DFT results

Ag1 Ba3 F48 P8 [Amm2] was studied in HSE06+D3, where its unit-cell volume equals 1722 Å³ and its number of atoms in the cell equals 120.